First-principles data

TiPtZn2 [P21/m] by r2SCAN meta-GGA -> Ti 3d orbital occupancy per atom 3.1, centre of gravity of the occupied Ti 3d states with respect to the Fermi energy -2.03 eV, Pt 5d orbital occupancy per atom 9.1, centre of gravity of the occupied Pt 5d states with respect to the Fermi energy -3.96 eV, Zn 3d orbital occupancy per atom 10, centre of gravity of the occupied Zn 3d states with respect to the Fermi energy -7.53 eV
NdRu4B4 [I41/acd] by r2SCAN meta-GGA -> Nd 5d orbital occupancy per atom 2.1, centre of gravity of the occupied Nd 5d states with respect to the Fermi energy -2.95 eV, Ru 4d orbital occupancy per atom 7.2, centre of gravity of the occupied Ru 4d states with respect to the Fermi energy -2.73 eV, B 2p orbital occupancy per atom 2.4, centre of gravity of the occupied B 2p states with respect to the Fermi energy -4.07 eV
Sn2VF8 [C2/m] by r²SCAN+U+rVV10 -> F 2p orbital occupancy per atom 5.6, DOS-weighted average of E − E_VBM over occupied F 2p states -4.33 eV
La3Cu3Au2 [Cmcm] by r2SCAN meta-GGA -> La 5d orbital occupancy per atom 2.3, centre of gravity of the occupied La 5d states with respect to the Fermi energy -2.22 eV, La 4f orbital occupancy per atom 0.2, centre of gravity of the occupied La 4f states with respect to the Fermi energy -2.10 eV, Cu 3d orbital occupancy per atom 9.7, centre of gravity of the occupied Cu 3d states with respect to the Fermi energy -2.93 eV
jadeite (NaAlSi2O6) [C2/c] by r2SCAN meta-GGA -> Al 3p orbital occupancy per atom 0.7, DOS-weighted average of E − E_VBM over occupied Al 3p states -4.00 eV, Si 3p orbital occupancy per atom 0.9, DOS-weighted average of E − E_VBM over occupied Si 3p states -4.47 eV, O 2p orbital occupancy per atom 5.2, DOS-weighted average of E − E_VBM over occupied O 2p states -2.62 eV
VMoRhPt [Pmmm] by r2SCAN meta-GGA -> Pt 5d orbital occupancy per atom 8.8, centre of gravity of the occupied Pt 5d states with respect to the Fermi energy -4.44 eV
BaSrCuGe [R3m] by r²SCAN+rVV10 -> Ba 5p orbital occupancy per atom 6.0, centre of gravity of the occupied Ba 5p states with respect to the Fermi energy -14.16 eV, Cu 3d orbital occupancy per atom 9.8, centre of gravity of the occupied Cu 3d states with respect to the Fermi energy -3.06 eV, Ge 4s orbital occupancy per atom 1.7, centre of gravity of the occupied Ge 4s states with respect to the Fermi energy -8.16 eV
Ba3Fe2RuO9 [P63mc] by r²SCAN+U -> O 2p orbital occupancy per atom 5.1, centre of gravity of the occupied O 2p states with respect to the Fermi energy -2.64 eV
Ba2Au6GaSi2 [R-3m] by r2SCAN meta-GGA -> Ba 5p orbital occupancy per atom 6.0, centre of gravity of the occupied Ba 5p states with respect to the Fermi energy -14.36 eV, Au 5d orbital occupancy per atom 9.7, centre of gravity of the occupied Au 5d states with respect to the Fermi energy -4.98 eV, Ga 4s orbital occupancy per atom 1.5, centre of gravity of the occupied Ga 4s states with respect to the Fermi energy -6.71 eV
Ti2VMn5B2 [P4/mbm] by r2SCAN meta-GGA -> Ti 3d orbital occupancy per atom 2.9, centre of gravity of the occupied Ti 3d states with respect to the Fermi energy -1.99 eV, V 3d orbital occupancy per atom 4.0, centre of gravity of the occupied V 3d states with respect to the Fermi energy -2.11 eV, Mn 3d orbital occupancy per atom 5.8, centre of gravity of the occupied Mn 3d states with respect to the Fermi energy -2.39 eV
Ag3SbBr2F6 [C2/m] by r2SCAN meta-GGA -> Ag 4d orbital occupancy per atom 9.9, DOS-weighted average of E − E_VBM over occupied Ag 4d states -1.97 eV, Sb 5s orbital occupancy per atom 0.6, DOS-weighted average of E − E_VBM over occupied Sb 5s states -10.15 eV, Sb 5p orbital occupancy per atom 0.8, DOS-weighted average of E − E_VBM over occupied Sb 5p states -7.02 eV
Zr4InAsN2 [P-6m2] by r2SCAN meta-GGA -> Zr 4d orbital occupancy per atom 2.8, centre of gravity of the occupied Zr 4d states with respect to the Fermi energy -3.07 eV, In 5s orbital occupancy per atom 1.2, centre of gravity of the occupied In 5s states with respect to the Fermi energy -5.72 eV, In 5p orbital occupancy per atom 2.2, centre of gravity of the occupied In 5p states with respect to the Fermi energy -2.67 eV
Mg2Ga8Al [P4/mmm] by r2SCAN meta-GGA -> Ga 4s orbital occupancy per atom 1.2, centre of gravity of the occupied Ga 4s states with respect to the Fermi energy -5.78 eV, Ga 4p orbital occupancy per atom 2.1, centre of gravity of the occupied Ga 4p states with respect to the Fermi energy -3.91 eV, Al 3p orbital occupancy per atom 2.0, centre of gravity of the occupied Al 3p states with respect to the Fermi energy -4.52 eV
PdSb2O4 [P4/ncc] by r2SCAN meta-GGA -> O 2p orbital occupancy per atom 5.0, centre of gravity of the occupied O 2p states with respect to the Fermi energy -5.41 eV
C15H10KNO5 [P21] by r²SCAN+rVV10 -> N 2p orbital occupancy per atom 3.5, DOS-weighted average of E − E_VBM over occupied N 2p states -5.95 eV, H 1s orbital occupancy per atom 0.7, DOS-weighted average of E − E_VBM over occupied H 1s states -5.64 eV
La2PtGa10 [I4/mmm] by r2SCAN meta-GGA -> La 5d orbital occupancy per atom 2.1, centre of gravity of the occupied La 5d states with respect to the Fermi energy -2.92 eV, La 4f orbital occupancy per atom 0.2, centre of gravity of the occupied La 4f states with respect to the Fermi energy -1.45 eV, Pt 5d orbital occupancy per atom 8.9, centre of gravity of the occupied Pt 5d states with respect to the Fermi energy -4.25 eV
Cs2HgH2Br6 [C2/m] by r²SCAN+rVV10 -> Cs 5p orbital occupancy per atom 6.0, DOS-weighted average of E − E_VBM over occupied Cs 5p states -7.34 eV, Hg 5d orbital occupancy per atom 10, DOS-weighted average of E − E_VBM over occupied Hg 5d states -5.88 eV, H 1s orbital occupancy per atom 0.5, DOS-weighted average of E − E_VBM over occupied H 1s states -6.12 eV
NiAuSn [F-43m] by r2SCAN meta-GGA -> Sn 5p orbital occupancy per atom 2.8, centre of gravity of the occupied Sn 5p states with respect to the Fermi energy -3.62 eV
YInO3 [Pnma] by r2SCAN meta-GGA -> O 2p orbital occupancy per atom 5.0, DOS-weighted average of E − E_VBM over occupied O 2p states -1.74 eV
Cs3Y3PuS8 [R-3m] by r²SCAN+rVV10 -> Cs 5p orbital occupancy per atom 6.0, DOS-weighted average of E − E_VBM over occupied Cs 5p states -8.08 eV, Y 4d orbital occupancy per atom 1.7, Pu 6d orbital occupancy per atom 2.4, Pu 5f orbital occupancy per atom 5.0, DOS-weighted average of E − E_VBM over occupied Pu 5f states -1.17 eV
C15H15F3N4O2 [P-1] by r²SCAN+rVV10 -> N 2p orbital occupancy per atom 3.5, DOS-weighted average of E − E_VBM over occupied N 2p states -6.86 eV, F 2p orbital occupancy per atom 5.1, DOS-weighted average of E − E_VBM over occupied F 2p states -7.28 eV
Tl4CdV5O15Cl [P4] by r2SCAN meta-GGA -> V 3d orbital occupancy per atom 2.9, DOS-weighted average of E − E_VBM over occupied V 3d states -3.46 eV, O 2p orbital occupancy per atom 4.8, DOS-weighted average of E − E_VBM over occupied O 2p states -2.46 eV, Cl 3p orbital occupancy per atom 5.6, DOS-weighted average of E − E_VBM over occupied Cl 3p states -1.42 eV
CeEuN2 [R-3m] by r2SCAN meta-GGA -> Eu 4f orbital occupancy per atom 6.6, centre of gravity of the occupied Eu 4f states with respect to the Fermi energy -0.32 eV, N 2p orbital occupancy per atom 3.9, centre of gravity of the occupied N 2p states with respect to the Fermi energy -2.51 eV
AsS5F [P1] by r²SCAN+rVV10 -> F 2p orbital occupancy per atom 5.4, DOS-weighted average of E − E_VBM over occupied F 2p states -5.93 eV